{"compound": "a-Co₀.₆₇Fe₀.₂₁Hf₀.₁₂", "method": "r2SCAN", "remark": "a learned potential made the glass; some cells are partly ordered", "S_vib(300 K) [k_B per atom]": 3.80, "vibrational zero-point energy [meV per atom]": 34.0}